Formula & Symmetry & System & Functional & Result \\
\hline
As3 K2 Mo3 & P$\bar{6}$m2 & - & r²SCAN+rVV10 & shear modulus 26.7 GPa; Young's modulus 66.5 GPa; Poisson ratio 0.25; density 5.04 g/cm³; hydrostatic bulk modulus 37.0 GPa; universal anisotropy index 2.4 \\
Al1 O6 Sc1 Te1 & P$\bar{3}$1c & V$_{\mathrm{Sc}}$ center & r²SCAN with HSE06 band edges & transition level above valence band (-2/-3) 2.13 eV; transition level below conduction band (-2/-3) 3.16 eV \\